DFT results

Formula & Symmetry & Method & Result \\
\hline
FeCo6Si3 & P21/m & r2SCAN & iron site moment 3.14 μB \\
Ba$_4$Zn & Pm-3m & r2SCAN & zinc site moment 0.21 μB \\
PuBeBa2S5 & Cmc21, no. 36 & r2SCAN+rVV10 & plutonium site moment 4.01 μB \\
Mn$_3$Rh$_4$Ge & I4/mmm & r2SCAN & rhodium site moment 0.48 μB; germanium site moment -0.04 μB \\